tetragonal YbFe4Al8 in I4/mmm, No. 139
functional: DFT (r2SCAN)
CIE L*: 74
color coordinate a*: 1
b* value: 0.00
CIELAB chroma C*: 1